When the B interstitial in MgGa2GeN4 in I-42m is calculated with r2SCAN (remark: may include the filling of a band, with the framework broken), the binding energy of an extra boron atom to the host lattice is -4.72 eV.